Computed values

Task: estimate the r2SCAN result for cubic F₁₀KY₃.
Answer: square root of the per-axis mean-square displacement (MSD) of K at 298 K 0.151 Å, square root of the per-axis mean-square displacement (MSD) of Y at 298 K 0.070 Å and square root of the per-axis mean-square displacement (MSD) of F at 298 K 0.106 Å